DFT results

[HSE06 with spin–orbit coupling] Bi4As2S3 (P-3m1, #164), holes in the valence band: max. power factor/τ (T = 300 K) = 16 ×10¹⁰ W/(m K² s)
[r2SCAN] Ti2Nb2Ir (I4/mmm, #139): B0 = 182 GPa
[WC] L12 FePt3, -1.6% biaxial strain in the (001) plane (remark: not the ground state): near-Fermi-level density of states (DOS, window half-width ≈ 0.2 eV) = 1.161 states/eV per atom, mean Fermi velocity ⟨vF⟩ = 3.018 10⁵ m/s, spin polarization ratio near the Fermi energy = -38.92 %, maximum spin magnetic moment on a single atom = 3.132 μ_B; vs experiment: unstrained FePt3 (Cu3Au type, Pm-3m): ordered moment 3.3 μB (for Fe, atomically ordered, neutron diffraction)
[r2SCAN] YAgIn (P63/mmc, #194): imaginary part of the interband dielectric function at 0.5 eV = 17, imaginary part of the interband dielectric function at 0.75 eV = 16, imaginary part of the interband dielectric function at 1 eV = 21, imaginary part of the interband dielectric function at 1.25 eV = 17, imaginary part of the interband dielectric function at 1.5 eV = 18, imaginary part of the interband dielectric function at 2 eV = 11
[r2SCAN+rVV10 shifted to the HSE06 gap] NaAuThSe3 (Cmcm, #63): long-wavelength refractive index = 2.69, clamped-ion dielectric permittivity ε(∞) = 7.26, index of refraction at 589 nm = 3.01, static electronic birefringence = 0.139, birefringence at 589 nm = 0.245, direct absorption onset at α = 1 μm⁻¹ = 2.27 eV
[mBEEF] LiZrPdTl (P-43m, #215): near-Fermi-level density of states (DOS, window half-width ≈ 0.4 eV) = 0.306 states/eV per atom
[r2SCAN+rVV10] K2BeCl4 (P21/m, #11): average net Bader charge per K atom = 0.87 e, average net Bader charge per Be atom = 1.72 e, average net Bader charge per Cl atom = -0.86 e
[r2SCAN+U] perovskite CoInO3 (Pnma, #62): formation energy relative to the convex hull = 88 meV atom⁻¹, density = 7.52 g/cm³
[r2SCAN] NbMo3Fe8 (P3m1, #156): magnetic moment = 1.75 μB per atom
[r2SCAN] Mg2Te2O7 (Cm, #8), at 600 K: median phonon mean free path for heat conduction = 6.7 nm, median vg of heat-carrying phonons = 2.7 km/s, κ-weighted median phonon relaxation time = 2.3 ps
[r2SCAN] LiCAF (LiCAF): second-order elastic constant C11 = 124 GPa, second-order elastic constant C12 = 45.9 GPa, second-order elastic constant C13 = 54.8 GPa, second-order elastic constant C33 = 112 GPa, second-order elastic constant C44 = 53.7 GPa, second-order elastic constant C15 = 19.9 GPa
[HSE06] VMoIrSi (F-43m, #216): calculated band gap Eg = 0.00 eV